First-principles data

According to DFT (r2SCAN), Ge_{Bi} in Ni5GaBi (space group P4/mmm, #123) (substituted fraction x = 1/4) has a density of states within about 0.4 eV of the Fermi energy of 0.694 states/eV per atom.

According to r²SCAN+rVV10, VOF3 (space group Pc, #7) (at T = 300 K) has a κL of 1.6 W/m·K, a monoisotopic lattice thermal conductivity of 1.6 W/m·K, a lattice thermal conductivity including grain-boundary scattering (100 nm grains) of 1.5 W/m·K, a lattice thermal diffusivity (D_lat) of 0.61 mm²/s, a constant-volume heat capacity of 2.56 MJ/(m³ K) and a heat-capacity-weighted anharmonic phonon linewidth as a percentage of frequency of 4.2.

According to DFT (r2SCAN), Bi2O3 (space group P2_1/c, #14) has an effective mass of conduction electrons along a direction inclined 5° to the reciprocal lattice vector a* of 0.71 mₑ, an electron mass 5° off the c-axis of 1.9 mₑ and an electron mass parallel to the b-axis of 2.2 mₑ.

According to DFT (r2SCAN), the (10-11) face of Ba3(BO3)2 (space group R-3c, #167) (O-terminated, with BaBO beneath) has an offset of occupied surface levels above the VB edge of 0.44 eV and a scalar surface stress ½ Tr f (positive if tensile) of -1.0 N/m.

According to r²SCAN+rVV10, Cs2LiNbSe4 (space group Fddd) has a theoretical EP at the smallest direct gap of 0.16 eV.

At the r²SCAN+SOC level, Pd3Tl2SeS (space group R3m, #160) shows a density of states within about 0.4 eV of the Fermi energy of 0.510 states/eV per atom.

At the r²SCAN's bands fitted to HSE06's (with spin-orbit coupling) level, Na2GeS3 (space group P21/c) shows an input bandgap (HSE06+SOC) of 3.68 eV.

According to hybrid DFT (HSE06), BiAlO3 (space group R-3c, #167) has an E_form of -2.10 eV/atom.

At the r²SCAN+rVV10 level, In2RuI8 (space group C2/m, #12) shows an E_form of -0.43 eV/atom.

According to DFT (r2SCAN), Mg3Cu8Sn (space group R3m, #160) has a shear modulus G of 44.4 GPa, an elastic modulus (E) of 117 GPa, a Poisson's ratio (μ) of 0.32, a crystallographic density Dx of 6.85 g/cc, a bulk modulus of 110 GPa and an A^U of 0.39.

At the DFT (r2SCAN) level, MgRhIn3 (space group Cmcm, #63) shows a free-carrier plasma frequency of 5.47 eV, a √⟨v_F²⟩ of 8.12 ×10⁵ m/s, a λ × ρ0 of 14.2 ×10⁻¹⁶ Ω m², an ωp,min of 4.96 eV, a maximum plasma frequency of 6.34 eV and an electrical resistivity times electron mean free path (ρ·λ) for transport along the best axis of 11.2 ×10⁻¹⁶ Ω m².

At the r²SCAN+rVV10 level, Cs2MoO2S2 (space group P2_1/c, #14) shows a band-gap shift per unit pressure of -37.5 meV/GPa, a theoretical band gap volume deformation potential of 0.66 eV, a theoretical rate of change of the minimum vertical gap with the natural logarithm of volume of 1.08 eV and a bulk modulus of 17.6 GPa.

According to DFT (r2SCAN), FeRh3Ir (space group P21/m) has a zz component of the Fe electric-field-gradient tensor in its principal axis system of 0.84 ×10²¹ V/m² and a (Vxx − Vyy)/Vzz at the Fe site of 0.39.

At the DFT (r2SCAN) level, the (010) face of NiSnSb2 (space group Immm, #71) (spin-unpolarized) shows a surface energy γ of 0.61 J/m^2.

At the DFT (r2SCAN) level, the (110) face of LaScSi2O4N2 (space group C2/c, #15) shows a surface energy γ of 1.06 J/m^2.

At the DFT (r2SCAN) level, ScCuB (space group Cmcm, #63) shows an average volume of scandium atoms by Bader partitioning of 9.8 Å3, an average volume of copper atoms by Bader partitioning of 15.9 Å3 and an average volume of boron atoms by Bader partitioning of 11.8 Å3.

According to r²SCAN+rVV10 with HSE06 band edges, P-4m2 InGaSb2(001) [zincblende (100)] on Pn-3m Cu2O(110) has an Ev(InGaSb2) - Ev(Cu2O) of 1.10 eV and an Ec(InGaSb2) - Ec(Cu2O) of -0.744 eV.

At the r²SCAN+rVV10 level, Pd(111) on LiNbO3(11−20) (lithium niobate structure) (remark: this method failed a lab check: a work of adhesion's change between two substrates) shows a W_sep of 1.07 J/m^2, an effective work of adhesion min(W_sep, 2γ_metal) of 1.07 J/m^2 and a Young's contact angle of 116 degrees.

At the DFT (r2SCAN) level, PtAu6Zn (space group I4/mmm, #139) shows a N(EF) with SOC of 0.34 per eV per atom.

According to DFT (r2SCAN), Y5GaAl4 (space group P4/mmm, #123) has an unscreened Drude plasma energy of 3.67 eV, a smallest principal value of unscreened ħω_p of 3.29 eV, a lowest plasmon frequency of 13.71 eV, a localised surface plasmon Q factor (−ε1/ε2) for 633 nm light of 0.05, a solar absorptivity of the opaque material of 41 % and a luminous transmittance T_lum for a 10 nm thin film of 15 %.

At the DFT (r2SCAN) level, PtIn (space group P6_3/mmc, #194) shows an interband part of Im ε(ω) at a photon energy of 3 eV of 12 and an interband part of Im ε(ω) at a photon energy of 5 eV of 7.2.

According to r²SCAN+rVV10, amorphous In13Se87 (remark: a learned potential made the glass; this method failed its lab check; its conductivities tend to be low) has a harmonic (Allen-Feldman) thermal conductivity at 600 K of 0.143 W/m·K.

According to r²SCAN+rVV10, FrTl5Cl6 (space group C2/m) has an energy separation between the two highest valence bands of 0.35 eV.

According to SCAN, InAl3Sb4 (space group P-4m2, #115) (lattice parameters set to GaAl3Sb4 values) has a hole effective mass (harmonic mean over directions) of 0.173 mₑ.